formula	symmetry	case	method	Sommerfeld coefficient [mJ/(mol K²)]
titanium cobalt silicide (TiCoSi)	No. 129	10 GPa	PBEsol+DMFT	7.350
SrRuPF	No. 129	(100)-oriented surface, thickness t = 8.0 Å	PBEsol+DMFT	5.004
yttrium nickel zinc silicide (Y2NiZnSi2)	No. 25	2.5 GPa	PBEsol+DMFT	8.718
Ti3S2Se4	No. 164	-	PBEsol+DMFT	4.932
platinum rhodium boride (PtRhB2)	No. 119	4.5 GPa	PBEsol+DMFT	5.368
intermetallic RhPt2Ga2	No. 65	-	PBEsol+DMFT	2.650
intermetallic TaRhCoCu	No. 216	-	PBEsol+DMFT	3.544
cobalt scandium oxide (CoSc2O)	No. 166	-3% strain along [0001], no Poisson relaxation	PBEsol+DMFT	7.636
intermetallic WCo5PtAl	No. 38	-	PBEsol+DMFT	50.328
hafnium iron nitride (Hf2FeN)	No. 194	-	PBEsol+DMFT	10.300
intermetallic Pd3Cd	No. 194	-	PBEsol+DMFT	1.688
lanthanum nickel zinc antimonide (La2Ni3ZnSb4)	No. 115	-	PBEsol+DMFT	10.35
intermetallic MgScRhPt	No. 216	-	PBEsol+DMFT	5.468
intermetallic V2WFe	No. 225	-	PBEsol+DMFT	5.512
cobalt nickel arsenide (CoNiAs)	No. 216	-	PBEsol+DMFT	8.235
intermetallic RhCo2Pt	No. 119	-	PBEsol+DMFT	47.72
intermetallic BaAgNiAl5	No. 5	-	PBEsol+DMFT	6.008
intermetallic RuCo2Rh6	No. 71	-	PBEsol+DMFT	36.900
D1a WNi4	-	-	PBEsol+DMFT	13.570
scandium cobalt carbide (ScCo2C)	No. 180	10 GPa	PBEsol+DMFT	8.936
B2 RhAl	No. 221	(111) plane strained biaxially by +1%	PBEsol+DMFT	1.210
PrRhNiSnSb	No. 129	-	PBEsol+DMFT	7.240
barium ruthenium cobalt arsenide (BaRuCoAs2)	No. 119	-	PBEsol+DMFT	6.480
TiCo	Pm-3m	-1% biaxial strain in the (110) plane	PBEsol+DMFT	9.400
intermetallic TiAu4	No. 87	-	PBEsol+DMFT	8.215
TiPt2Al5	I4/mmm	-1.2% uniaxial strain along [100]	PBEsol+DMFT	6.984
TmCrO4	I41/amd	(110) surface, 5.0 Å film	PBEsol+DMFT	35.334
MoCu2B4	Immm	-	PBEsol+DMFT	12.285
intermetallic NiCuAg3	No. 8	-	PBEsol+DMFT	8.855
intermetallic TaRu3Co2Al4	No. 38	-	PBEsol+DMFT	11.41
MgNi2Sb	Immm	-	PBEsol+DMFT	4.396
yttrium titanium boride (YTi3B8)	No. 191	-	PBEsol+DMFT	5.29